DFT results

Crystal	Space group	Method	Result
copper hafnium oxide (Cu2HfO3)	P63/mcm	r2SCAN+U	maximum phonon frequency ω_max at the Gamma point (no NAC) 770 cm^-1
barium yttrium phosphide (Ba2Y9P8)	P-3m1	r2SCAN+rVV10	maximum phonon frequency ω_max at the Gamma point (no NAC) 323 cm^-1; lowest optical phonon frequency 18 cm^-1; vibrational frequency of barium moving in phase with its own copies 41 cm^-1
juangodoyite Na2Cu(CO3)2	P21/c	r2SCAN+U	maximum phonon frequency ω_max at the Gamma point (no NAC) 1552 cm^-1; fraction of the total IR intensity in the strongest line 33 %; IR intensity of the strongest mode 2087 km/mol per formula unit; total IR intensity per unit volume 49.94 km/mol per Å³; position of the strongest IR band 1352 cm^-1